Computed values

r2SCAN meta-GGA predicts that La$_2$P$_2$PtRh in P-6m2 has a lightness in the CIE L*a*b* color space of 66, a color coordinate a* of 10, a b* (CIELAB color) of -7 and a chroma in the CIE L*a*b* colour space of 12.
r2SCAN meta-GGA predicts that YCuAg in C2/m has a lightness in the CIE L*a*b* color space of 79, a color coordinate a* of 1, a b* (CIELAB color) of 9 and a chroma in the CIE L*a*b* colour space of 9.
r2SCAN meta-GGA gives Ag$_2$Au$_3$Zn$_6$ in Cmmm a lightness in the CIE L*a*b* color space of 89, a color coordinate a* of 1, a b* (CIELAB color) of 4 and a chroma in the CIE L*a*b* colour space of 4.
r2SCAN meta-GGA predicts that ZnIn2Ga in R3m has a lightness in the CIE L*a*b* color space of 93, a color coordinate a* of -1, a b* (CIELAB color) of -2 and a chroma in the CIE L*a*b* colour space of 2.